compound & space group & theory & result \\
\hline
ScBa$_2$Cu$_3$O$_7$ & Pmmm & r2SCAN meta-GGA & cell volume (13 atoms) 165.9 Å³; volume per atom 12.76 Å³ \\
Sr$_2$CaWO$_6$ & P2$_1$/c & revPBE & unit cell volume (Z = 2) 290.8 Å³ \\
K$_2$Zr(PO$_4$)$_2$ & P$\bar{3}$ & r2SCAN+rVV10 & unit-cell volume 204.8 Å³; number of atoms in the cell 13 \\
Br2 Mo1 P2 W1 & P-6m2, hexagonal & rev-vdW-DF2 & conventional cell volume 111.8 Å³; number of formula units Z 1 \\